* La2Cu4P3 (lanthanum copper phosphide) in I-4m2: r2SCAN volume of the unit cell 321.2 Å³, number of atoms in the cell 18, volume per atom 17.84 Å³
* Pb3S2I2 in C2/m: PBEsol volume of the unit cell 473.1 Å³, number of atoms in the cell 14
* UO2Cl2 in R-3m: SevenNet-l3i5+D3(BJ) (machine-learned potential) volume of the unit cell (hexagonal axes, Z = 3) 291.5 Å³
* intermetallic TaIrCu in Cmcm: LDA volume of the unit cell 174.9 Å³, number of formula units Z 4
* Mn7Co16OsSi8 (manganese cobalt osmium silicide) in Fm-3m: r2SCAN volume of the unit cell 1416 Å³, number of atoms in the cell 128
* CuCdAlSe3 (copper cadmium aluminum selenide) in Cm: r2SCAN volume of the unit cell (Z = 2) 286.1 Å³
* KAu3S2 (potassium gold sulfide) in P-3m1: r2SCAN+rVV10 volume of the unit cell (Z = 1) 152.6 Å³, volume per atom 25.44 Å³
* K2Cd2AsI3 in P-4m2: r2SCAN+rVV10 volume of the unit cell (8 atoms) 290.1 Å³, volume per atom 36.26 Å³
* RbScCuN2 in P-4m2: MACE-MPA-0 (machine-learned potential) volume of the unit cell 96.61 Å³, number of atoms in the cell 5
* fluorite calcium fluoride: rVV10 volume of the unit cell 163.7 Å³, number of atoms in the cell 12
* ordered Hf0.5Zr0.5NbO4 in Amm2: r2SCAN volume of the unit cell 260.0 Å³, number of atoms in the cell 24, volume per atom 10.83 Å³
* PdNiSn2 in Pmn21: PET-OMat-S (machine-learned potential) volume of the unit cell (8 atoms) 147.9 Å³, volume per atom 18.49 Å³